First-principles data

## HgS (space group P3m1)
Stillinger-Weber (force field) results
volume of the unit cell: 1006 Å³
number of formula units Z: 20

## BeCd4SeTe4 (space group R3m, no. 160)
PET-OMat-S (machine-learned potential) results
volume of the unit cell (hexagonal axes): 966.9 Å³
number of atoms in the cell: 30
volume per atom: 32.23 Å³

## Sn2Ti2TeS3Se4 (space group P1, no. 1)
PBEsol results
volume of the unit cell: 335.9 Å³
number of formula units Z: 1

## Zr8C4O3 (space group C2/m, no. 12)
r2SCAN results
volume of the unit cell: 403.2 Å³
number of atoms in the cell: 30
volume per atom: 13.44 Å³

## Mg6ThO8 (space group P4/nmm)
r²SCAN+U results
volume of the unit cell (30 atoms): 316.2 Å³

## HgAu2SiTe4 (space group I-42m, no. 121)
WC results
volume of the unit cell: 498.0 Å³
number of formula units Z: 2

## Ca3Na2Te4 (space group P-43m, no. 215)
PET-OMAD-S (machine-learned potential) results
volume of the unit cell: 365.4 Å³
number of atoms in the cell: 9
volume per atom: 40.60 Å³

## AgIrY2C (space group P4/mmm, no. 123)
PET-OMat-S (machine-learned potential) results
volume of the unit cell: 97.74 Å³
number of formula units Z: 1

## Cs4US8C8N8 (space group P4/n, no. 85)
r²SCAN+rVV10 results
volume of the unit cell (58 atoms): 1527 Å³

## RhLaH6 (space group R-3m, no. 166)
LDA results
volume of the unit cell (hexagonal axes): 206.8 Å³
number of atoms in the cell: 24

## Sn3Cd2CuO6 (space group P4mm, no. 99)
r²SCAN+rVV10 results
volume of the unit cell: 193.2 Å³
number of formula units Z: 1

## CHN5O3 (space group Cc, no. 9)
PET-MAD-S 1.6+D3(BJ) (machine-learned potential) results
volume of the unit cell (Z = 4): 440.0 Å³